According to r²SCAN, IrZnGa₄ intermetallic in I4/mcm has an E_above_hull of 38 meV/atom, a cohesive energy of the solid of 3.58 eV/atom, a DOS at E_F of 0.40 per eV per atom, a γ_band of 5.64 mJ/(mol K²), a density of 9.05 g/cc and a DFT+SOC formation energy of -0.248 eV/atom. At the r²SCAN level, TiNbAl in P63/mmc shows an E_above_hull of 0.0 meV/atom, a cohesive energy of the solid of 5.28 eV/atom, a DOS at E_F of 0.38 per eV per atom, a γ_band of 2.73 mJ/(mol K²) and a density of 5.56 g/cc. At the r²SCAN level, Zr3Co2Al5 in P4/mbm shows an E_above_hull of 10 meV/atom, a cohesive energy of the solid of 5.01 eV/atom, a DOS at E_F of 0.46 per eV per atom, a γ_band of 10.9 mJ/(mol K²) and a density of 5.41 g/cc. According to r²SCAN, TiWAl₆ intermetallic in P4/mmm has an E_above_hull of 5 meV/atom, a cohesive energy of the solid of 4.59 eV/atom, a DOS at E_F of 0.25 per eV per atom, a γ_band of 4.80 mJ/(mol K²), a density of 5.40 g/cc and a DFT+SOC formation energy of -0.306 eV/atom. According to r²SCAN, thorium digermanide (ThGe₂) in Cmmm has an E_above_hull of 0.0 meV/atom, a cohesive energy of the solid of 5.24 eV/atom, a DOS at E_F of 0.32 per eV per atom, a γ_band of 2.25 mJ/(mol K²), a density of 8.88 g/cc and a DFT+SOC formation energy of -0.674 eV/atom. Experimentally, ThGe2 (ZrSi2 type, Cmcm) has a density of 8.64 g/cm³ (pycnometry). According to r²SCAN, YIrAl intermetallic in Pbcm has an E_above_hull of 25 meV/atom, a cohesive energy of the solid of 5.93 eV/atom, a DOS at E_F of 0.57 per eV per atom, a γ_band of 4.02 mJ/(mol K²), a density of 8.71 g/cc and a DFT+SOC formation energy of -0.975 eV/atom. According to r²SCAN, MnPdZnGa intermetallic in F-43m has an E_above_hull of 51 meV/atom, a cohesive energy of the solid of 3.28 eV/atom, a DOS at E_F of 0.34 per eV per atom, a γ_band of 3.20 mJ/(mol K²) and a density of 8.59 g/cc. According to r²SCAN, SrMgZn in P4/nmm has an E_above_hull of 3 meV/atom, a cohesive energy of the solid of 1.83 eV/atom, a DOS at E_F of 0.62 per eV per atom, a γ_band of 4.38 mJ/(mol K²) and a density of 3.50 g/cc. At the r2SCAN+rVV10 level, Ba₂RhCuN (barium rhodium copper nitride) in P4/mmm shows an E_above_hull of 60 meV/atom, a cohesive energy of the solid of 4.22 eV/atom, a DOS at E_F of 0.40 per eV per atom, a γ_band of 4.70 mJ/(mol K²) and a density of 6.25 g/cc. At the r²SCAN level, CaCu₆Si₂ (calcium copper silicide) in P4/mmm shows an E_above_hull of 27 meV/atom, a cohesive energy of the solid of 4.08 eV/atom, a DOS at E_F of 0.27 per eV per atom, a γ_band of 5.76 mJ/(mol K²) and a density of 6.27 g/cc. At the r²SCAN level, Sc4PNS2 in P2/m shows an E_above_hull of 107 meV/atom, a cohesive energy of the solid of 5.73 eV/atom, a DOS at E_F of 0.34 per eV per atom, a γ_band of 6.40 mJ/(mol K²) and a density of 3.66 g/cc. According to r²SCAN, Tm₆Co₂Ga intermetallic in Immm has an E_above_hull of 10 meV/atom, a DOS at E_F of 0.63 per eV per atom, a γ_band of 13.41 mJ/(mol K²), a density of 9.79 g/cc and a non-4f contribution to the total magnetic moment of 0.00 μB per formula unit. At the r²SCAN level, LaCoGeSi in P21/m shows an E_above_hull of 5 meV/atom, a cohesive energy of the solid of 5.01 eV/atom, a DOS at E_F of 0.44 per eV per atom, a γ_band of 4.16 mJ/(mol K²) and a density of 6.70 g/cc. At the r²SCAN level, Mn₂FeGeN in P4/mmm shows an E_above_hull of 90 meV/atom, a cohesive energy of the solid of 4.22 eV/atom, a DOS at E_F of 0.34 per eV per atom, a γ_band of 3.95 mJ/(mol K²) and a density of 6.86 g/cc. According to r²SCAN, Ru₂CrAl intermetallic in P4/mmm has an E_above_hull of 0.0 meV/atom, a cohesive energy of the solid of 5.29 eV/atom, a DOS at E_F of 0.44 per eV per atom, a γ_band of 4.16 mJ/(mol K²) and a density of 8.91 g/cc. According to r²SCAN, Fe₂Co₄Ga₂C (iron cobalt gallium carbide) in I4/mmm has an E_above_hull of 141 meV/atom, a cohesive energy of the solid of 4.70 eV/atom, a DOS at E_F of 0.32 per eV per atom, a γ_band of 6.66 mJ/(mol K²) and a density of 8.37 g/cc. At the r²SCAN level, CrNiAs2 in Pnnm shows an E_above_hull of 57 meV/atom, a cohesive energy of the solid of 3.77 eV/atom, a DOS at E_F of 0.47 per eV per atom, a γ_band of 4.40 mJ/(mol K²) and a density of 6.98 g/cc. At the r²SCAN level, V₃MoCr₄ intermetallic in Pmmm shows an E_above_hull of 84 meV/atom, a cohesive energy of the solid of 4.16 eV/atom, a DOS at E_F of 0.75 per eV per atom, a γ_band of 14.16 mJ/(mol K²) and a density of 7.30 g/cc. According to r²SCAN, CuZn₃Ga intermetallic in Cmcm has an E_above_hull of 50 meV/atom, a cohesive energy of the solid of 2.25 eV/atom, a DOS at E_F of 0.20 per eV per atom, a γ_band of 2.40 mJ/(mol K²) and a density of 7.64 g/cc. According to r²SCAN, Fe₂BeSi (iron beryllium silicide) in I4/mmm has an E_above_hull of 72 meV/atom, a cohesive energy of the solid of 4.62 eV/atom, a DOS at E_F of 0.55 per eV per atom, a γ_band of 5.16 mJ/(mol K²) and a density of 6.24 g/cc. At the r²SCAN level, LaPdCuSn₂ intermetallic in P2₁/m shows an E_above_hull of 0.0 meV/atom, a cohesive energy of the solid of 4.38 eV/atom, a DOS at E_F of 0.43 per eV per atom, a γ_band of 5.05 mJ/(mol K²), a density of 8.20 g/cc and a DFT+SOC formation energy of -0.688 eV/atom. According to r²SCAN, Na₂Mn₂TaSe₆ (sodium manganese tantalum selenide) in C2/m has an E_above_hull of 24 meV/atom, a cohesive energy of the solid of 3.88 eV/atom, a DOS at E_F of 0.14 per eV per atom, a γ_band of 3.7 mJ/(mol K²), a density of 5.20 g/cc and a DFT+SOC formation energy of -0.990 eV/atom. At the r²SCAN level, La₃Pd₂Ge₇ (lanthanum palladium germanide) in P2/m shows an E_above_hull of 59 meV/atom, a cohesive energy of the solid of 4.66 eV/atom, a DOS at E_F of 0.34 per eV per atom, a γ_band of 9.6 mJ/(mol K²) and a density of 7.35 g/cc. According to r²SCAN, PrTiGe (praseodymium titanium germanide) in P4/nmm has an E_above_hull of 5 meV/atom, a DOS at E_F of 0.50 per eV per atom, a γ_band of 3.54 mJ/(mol K²), a density of 6.25 g/cc and a non-4f contribution to the total magnetic moment of 0.00 μB per formula unit.